DFT-PBEsol run on WV2C (#63) finished: unit cell volume = 178.3 Å³, number of formula units Z = 4
DFT-r2SCAN run on ScAlN2 (#115) finished: unit cell volume = 49.55 Å³, number of formula units Z = 1, volume per atom = 12.39 Å³
DFT-r2SCAN run on NaPt4Si3 (#123) finished: unit cell volume = 128.9 Å³, number of atoms in the cell = 8, volume per atom = 16.11 Å³
DFT-r2SCAN run on YMo2B6 (#191) finished: unit cell volume = 86.77 Å³, number of formula units Z = 1
DFT-PBEsol run on Tl2NbIO6 (#160) finished: unit cell volume (hexagonal axes, Z = 3) = 459.0 Å³, volume per atom = 15.30 Å³
DFT-r2SCAN run on Sr2Bi2ZnTi3O12 (#8) finished: unit cell volume (Z = 2) = 536.4 Å³
DFT-HSE06 run on Hf3Ti2Nb5O15N5 (#4) finished: unit cell volume = 644.4 Å³, number of atoms in the cell = 60
AM05 run on Pd2Ga (Pnma) finished: unit cell volume = 171.1 Å³, number of formula units Z = 4
optB86b-vdW run on Cu2SiSe3 (#44) finished: unit cell volume (12 atoms) = 252.1 Å³
DFT-r2SCAN run on YAu2 (I4/mmm) finished: unit cell volume = 125.2 Å³, number of formula units Z = 2
DFT-PBE run on AlN (F-43m) finished: unit cell volume = 84.96 Å³, number of formula units Z = 4
r²SCAN+D3(BJ) run on CaSbTe3 (#148) finished: unit cell volume (hexagonal axes, 30 atoms) = 1093 Å³
DFT-r2SCAN run on Dy2Ru2Be (Immm) finished: unit cell volume = 178.8 Å³, number of formula units Z = 2, volume per atom = 17.88 Å³
r²SCAN+SOC run on K2SnH6 (#164) finished: unit cell volume = 128.8 Å³, number of formula units Z = 1
DFT-PBEsol run on YIn6 (#125) finished: unit cell volume (14 atoms) = 358.5 Å³
PBEsol+D3(BJ) run on MgZn4S4Te (#160) finished: unit cell volume (hexagonal axes) = 641.0 Å³, number of formula units Z = 3
DFT-HSE06 run on PbSn4O9 (C2) finished: unit cell volume (Z = 2) = 440.5 Å³, volume per atom = 15.73 Å³
DFT-PBE run on ZrNbCN (#160) finished: unit cell volume (hexagonal axes, Z = 3) = 141.3 Å³
MACE-MPA-0 (machine-learned potential) run on Hf2CoAuSn2 (#160) finished: unit cell volume (hexagonal axes) = 371.8 Å³, number of formula units Z = 3
DFT-r2SCAN run on WSb2O6 (#2) finished: unit cell volume (36 atoms) = 513.4 Å³
DFT-r2SCAN run on LaCo4Ni5Zn4 (#140) finished: unit cell volume = 738.6 Å³, number of formula units Z = 4, volume per atom = 13.19 Å³
DFT-r2SCAN run on LiCaN (P4/nmm) finished: unit cell volume = 71.40 Å³, number of formula units Z = 2, volume per atom = 11.90 Å³
MACE-MPA-0 (machine-learned potential) run on BeAl2P2 (#194) finished: unit cell volume (Z = 2) = 172.1 Å³, volume per atom = 17.21 Å³
DFT-PBE run on La2Ti2O7 (#36) finished: unit cell volume (Z = 4) = 573.2 Å³